Simulation summary

C40 tantalum disilicide
functional: DFT-r2SCAN
net magnetic moment per formula unit: 0.00 μB

monoclinic AsN3S20Cl4 (space group Pm, No. 6)
functional: r²SCAN+D4
net magnetic moment per formula unit: 0.00 μB